First-principles data

Formula; Symmetry; Functional; Result; expt.
Ca3 Sr4 Zn1; P4/mmm, no. 123; DFT (r2SCAN); "shear modulus 8.5 GPa; Young's modulus 21.8 GPa; Poisson ratio 0.28; density 2.52 g/cm³; hydrostatic bulk modulus 16.3 GPa; universal anisotropy index 1.1"; -
Ca1 O4 S1; Pmn2₁, no. 31; r2SCAN+rVV10; "shear modulus 29 GPa; Young's modulus 77 GPa"; Ca1 O4 S1 (anhydrite, Cmcm): shear modulus 29.1 GPa (isotropic polycrystal average), Young's modulus 79 GPa
Y4Bi2Sb; I-42d; r2SCAN+rVV10; "shear modulus 32.7 GPa; Young's modulus 84.0 GPa; Poisson ratio 0.29; density 7.38 g/cm³; hydrostatic bulk modulus 65.2 GPa; universal anisotropy index 0.29"; -
C1 Ti8; Fm3̄m, no. 225; DFT (r2SCAN); "shear modulus 53 GPa; Young's modulus 139 GPa"; -